Calculated properties

At the r2SCAN level, TlBiMg2O6 [R3] shows an ab-plane hole mass of 3.7 m_0 and a mh* (∥ c) of 2.8 m_0.